DFT results

YHf₂P₃ in P-3m1 by r²SCAN => shear modulus 80.2 GPa, Young's modulus E 199 GPa, Poisson's ratio σ 0.24, density 7.74 g/cm³, bulk modulus 129 GPa, universal anisotropy index A^U 1.0
BaNbO₃ in P6₃/mmc by r²SCAN => shear modulus 62.9 GPa, Young's modulus E 163 GPa, Poisson's ratio σ 0.29, density 6.35 g/cm³, bulk modulus 131 GPa, universal anisotropy index A^U 0.30
NbVCo in P4122 by GGA-PBEsol => shear modulus 71 GPa, Young's modulus E 193 GPa
Zr₃Ir₂PdZn₃ in P-62m by r²SCAN => shear modulus 46.3 GPa, Young's modulus E 127 GPa, Poisson's ratio σ 0.37, density 10.4 g/cm³, bulk modulus 155 GPa, universal anisotropy index A^U 1.1
CuNiMnO₄ in P4₁22 by r²SCAN+U => shear modulus 66 GPa, Young's modulus E 176 GPa
Sc4RhPd2Zn in R-3m by r²SCAN => shear modulus 43.6 GPa, Young's modulus E 116 GPa, Poisson's ratio σ 0.33, density 6.58 g/cm³, bulk modulus 114 GPa, universal anisotropy index A^U 0.02
Fe₇Al in I4/mmm by r²SCAN => shear modulus 69 GPa
BaAgIn₆ in P4/mmm by r²SCAN => shear modulus 19.7 GPa, Young's modulus E 51.6 GPa, Poisson's ratio σ 0.31, density 6.98 g/cm³, bulk modulus 45.1 GPa, universal anisotropy index A^U 0.12
C₂H₆N₄O in P2₁/c by r²SCAN+rVV10 => shear modulus 8.1 GPa, Young's modulus E 21.4 GPa, Poisson's ratio σ 0.32, density 1.51 g/cm³, bulk modulus 15.0 GPa, universal anisotropy index A^U 3.1
La₃Rh₉GeB₂ in P-3m1 by r²SCAN => shear modulus 33.1 GPa, Young's modulus E 92.9 GPa, Poisson's ratio σ 0.40, density 9.56 g/cm³, bulk modulus 160 GPa, universal anisotropy index A^U 7.6
Ca₄Pd₂Ag₅ in P2/m by r²SCAN => shear modulus 20.1 GPa, Young's modulus E 53.8 GPa, Poisson's ratio σ 0.34, density 6.03 g/cm³, bulk modulus 54.5 GPa, universal anisotropy index A^U 0.50
Ni(NH₃)₂Br₂ in C2/m by r²SCAN+U+rVV10 => shear modulus 11.7 GPa, Young's modulus E 30.0 GPa, Poisson's ratio σ 0.28, density 3.25 g/cm³, bulk modulus 21.9 GPa, universal anisotropy index A^U 1.1
CaCu₆O₈ in Fm-3m by r²SCAN => shear modulus 45.4 GPa, Young's modulus E 123 GPa, Poisson's ratio σ 0.35, density 4.75 g/cm³, bulk modulus 141 GPa, universal anisotropy index A^U 0.06
CaNiC2 in Amm2 by r²SCAN => shear modulus 79.9 GPa, Young's modulus E 196 GPa, Poisson's ratio σ 0.23, density 4.10 g/cm³, bulk modulus 111 GPa, universal anisotropy index A^U 0.97
Zr₅Sb₃P in P6₃/mcm by r²SCAN => shear modulus 60.1 GPa, Young's modulus E 154 GPa, Poisson's ratio σ 0.28, density 7.49 g/cm³, bulk modulus 116 GPa, universal anisotropy index A^U 0.20
SrNi2Al9 in P6/mmm by r²SCAN => shear modulus 54.9 GPa, Young's modulus E 136 GPa, Poisson's ratio σ 0.24, density 3.54 g/cm³, bulk modulus 88.0 GPa, universal anisotropy index A^U 0.14
columbium in Fd-3m by r²SCAN => shear modulus 47.8 GPa, Young's modulus E 131 GPa, Poisson's ratio σ 0.38, density 8.22 g/cm³, bulk modulus 176 GPa, universal anisotropy index A^U 0.07; vs measured: Nb (Im-3m): shear modulus 37.7 GPa, Young's modulus 103 GPa, Poisson's ratio 0.38, density 8.55 g/cm³ (298 K), bulk modulus 173.03 GPa (single crystal, from measured elastic constants)
GdTaRu₂ in Fm-3m by r²SCAN => shear modulus 65 GPa, Young's modulus E 175 GPa
CaFeO3 in Pnma by r²SCAN => shear modulus 87 GPa, Young's modulus E 221 GPa
Y₂VIr₄Si₃ in P-4m2 by r²SCAN => shear modulus 71.1 GPa, Young's modulus E 190 GPa, Poisson's ratio σ 0.33, density 10.7 g/cm³, bulk modulus 189 GPa, universal anisotropy index A^U 0.17
CeNBr in P4/nmm by r²SCAN+rVV10 => shear modulus 31.9 GPa, Young's modulus E 76.7 GPa, Poisson's ratio σ 0.20, density 6.30 g/cm³, bulk modulus 23.5 GPa, universal anisotropy index A^U 5.6
Sc₄MgAu₅ in P4/mmm by r²SCAN => shear modulus 39.9 GPa, Young's modulus E 107 GPa, Poisson's ratio σ 0.33, density 10.4 g/cm³, bulk modulus 107 GPa, universal anisotropy index A^U 0.62
PrCuAl3 in I4mm by r²SCAN => shear modulus 59 GPa, Young's modulus E 146 GPa
C₇H₅MgNO₅ in P2₁/c by r²SCAN+rVV10 => shear modulus 15.3 GPa, Young's modulus E 40.0 GPa, Poisson's ratio σ 0.30, density 1.89 g/cm³, bulk modulus 26.7 GPa, universal anisotropy index A^U 3.0